First-principles data

WC predicts that Cd5Cu (Cmmm) (remark: doubtful: the k-mesh, or the interpolation on it, may be too coarse) has a DOS within ~0.2 eV of EF of 0.364 states/eV per atom.
HISS predicts that NbCuTe2 (P2_1/m) has a DOS within ~0.2 eV of EF of 0.218 states/eV per atom.
DFT (r2SCAN) predicts that Sc4RhIn (P4/mmm) (with the lattice vectors of Hf4RhIn) has a DOS within ~0.2 eV of EF of 0.476 states/eV per atom, a spin polarisation near the Fermi level of 11.66 % and a largest local spin magnetic moment μ_spin of 0.562 μB.
r²SCAN+rVV10 predicts that the (100) surface of CoAu2Zn5 (I4/mmm) (7.9 Å film) has a DOS within ~0.2 eV of EF of 0.343 states/eV per atom.
DFT-PBEsol gives TiWCo3 (Cc) a DOS within ~0.2 eV of EF of 0.931 states/eV per atom.
HSEsol gives rock-salt ScS (Fm-3m) (+3.6% uniaxial strain along [110], other dimensions held) a DOS within ~0.2 eV of EF of 0.419 states/eV per atom, a mean carrier speed at the Fermi energy of 8.911 10⁵ m/s, an E(ε) − E(0) of 12.96 meV per atom and a σ_uniaxial (tensile > 0) of 6.322 GPa.
HISS predicts that HfTiSi (P4/nmm) (under uniaxial strain of +2.4% in the [110] direction, other dimensions fixed) has a DOS within ~0.2 eV of EF of 0.519 states/eV per atom, an E(ε) − E(0) of 6.311 meV per atom and a σ_uniaxial (tensile > 0) of 5.297 GPa.
hybrid DFT (HSE06) predicts that TaVNbRu (P4mm) has a DOS within ~0.2 eV of EF of 0.416 states/eV per atom, a mean carrier speed at the Fermi energy of 5.548 10⁵ m/s, a modulus of rigidity (Hill average) of 89.01 GPa, a Young's modulus (Voigt–Reuss–Hill average) of 236.9 GPa, a second-order elastic constant C11 of 374.6 GPa and a second-order elastic constant C12 of 186.8 GPa.
DFT (LDA) predicts that YCu3Al2 (P6/mmm) has a DOS within ~0.2 eV of EF of 0.439 states/eV per atom.
DFT (r2SCAN) gives V5W3 (P4/mmm) a DOS within ~0.2 eV of EF of 1.097 states/eV per atom.
HSE12s gives Zr2SnN (R3m) (with the lattice vectors of Ti2SnN) a DOS within ~0.2 eV of EF of 0.233 states/eV per atom and a mean carrier speed at the Fermi energy of 8.387 10⁵ m/s.
DFT (r2SCAN) gives NaSr3Pd (I4mm) a DOS within ~0.2 eV of EF of 0.784 states/eV per atom, a modulus of rigidity (Hill average) of 8.41 GPa, a Young's modulus (Voigt–Reuss–Hill average) of 21.17 GPa, a second-order elastic constant C11 of 35.78 GPa, a second-order elastic constant C12 of 10.63 GPa and a second-order elastic constant C13 of 7.33 GPa.